We ran PET-OMat-S (machine-learned potential) on trigonal In4NSb3 (P3m1) and found that its volume of the unit cell is 249.8 Å³, its number of formula units Z is 1 and its volume per atom is 31.23 Å³. We ran GGA-PBEsol on rhombohedral Ba3CaSi8 (R32) and found that its cell volume (hexagonal axes, 36 atoms) is 853.2 Å³ and its volume per atom is 23.70 Å³. When orthorhombic BaCa2Cu2N2Sr (Amm2) is calculated with HSE06, the unit cell volume is 362.7 Å³, the number of formula units Z is 2 and the volume per atom is 22.67 Å³. When zinc-blende CdSe (F-43m) is calculated with GGA-PBEsol, the unit cell volume is 225.0 Å³ and the number of formula units Z is 4. We ran r²SCAN on orthorhombic Ga3N2Sc7 (Cmmm) and found that its volume of the unit cell is 412.8 Å³ and its number of formula units Z is 2. When orthorhombic O6RuSr2Zr (Pmm2) is calculated with GGA-PBE, the unit cell volume is 135.6 Å³ and the number of formula units Z is 1. When tetragonal As2LaRh2 (P4/nmm) is calculated with GGA-PBE, the volume of the conventional unit cell is 189.5 Å³ and the number of atoms in the cell is 10. We ran r²SCAN on NiAs-type MoN (P63/mmc) and found that its unit cell volume (4 atoms) is 39.83 Å³. We ran PBE+D3(BJ) on trigonal Ga4S3Se (P3m1) and found that its conventional cell volume is 177.2 Å³ and its number of atoms in the cell is 8. We ran GGA-PBEsol on tetragonal Ba2O6TaZr (P4/mmm) and found that its unit cell volume (10 atoms) is 140.9 Å³. We ran r²SCAN on triclinic AgF6Pt (P-1) and found that its conventional cell volume is 109.0 Å³ and its number of atoms in the cell is 8. We ran MACE-MPA-0 (machine-learned potential) on monoclinic Br5Cs2Li3 (C2/m) and found that its unit cell volume is 656.4 Å³, its number of atoms in the cell is 20 and its volume per atom is 32.82 Å³. We ran rVV10 on rhombohedral Ga3N2Sb (R32) and found that its unit cell volume (hexagonal axes) is 844.2 Å³ and its number of formula units Z is 6. When Pb2TiZrO6 (P4mm) is calculated with PBEsol+U, the volume of the unit cell is 134.2 Å³ and the number of atoms in the cell is 10. When tetragonal Ge2NiPd2Ru (P-4m2) is calculated with vdW-DF3-opt1, the volume of the conventional unit cell is 85.55 Å³ and the number of atoms in the cell is 6. We ran HSE06+D3 on monoclinic B2Se7Tl2 (C2/c) and found that its cell volume is 1122 Å³ and its number of atoms in the cell is 44. We ran r²SCAN on rhombohedral Am2O16Zr7 (R-3) and found that its cell volume V (hexagonal axes) is 957.0 Å³, its number of atoms in the cell is 75 and its volume per atom is 12.76 Å³. We ran GGA-PBEsol on tetragonal O4PbRu (P-421m) and found that its cell volume is 148.5 Å³ and its number of atoms in the cell is 12. When rhombohedral Br3InMn (R3m) is calculated with GGA-PBEsol (remark: not the ground state), the unit-cell volume (hexagonal axes, Z = 3) is 436.2 Å³ and the volume per atom is 29.08 Å³. We ran r²SCAN on rhombohedral Al3Hf2Mo (R-3m) and found that its unit cell volume (hexagonal axes) is 313.9 Å³ and its number of formula units Z is 3. We ran MACE-MPA-0 (machine-learned potential) on MgGeZnO3 (P3m1) and found that its volume of the conventional unit cell (6 atoms) is 81.42 Å³ and its volume per atom is 13.57 Å³. When tetragonal Ca2Ni11PdTa2 (I4/mmm) is calculated with GGA-PBEsol, the unit cell volume is 414.2 Å³ and the number of atoms in the cell is 32. We ran SevenNet-l3i5 (machine-learned potential) on orthorhombic AuNiSn8 (C222) and found that its unit cell volume (20 atoms) is 496.0 Å³. When TbCu2In (Fm-3m) is calculated with r2SCAN+rVV10, the unit cell volume is 282.2 Å³, the number of formula units Z is 4 and the volume per atom is 17.64 Å³.